DFT results

At the r²SCAN level, CeCrS3 [Pnma, no. 62] shows a mean atomic volume of 19.4 Å^3/atom.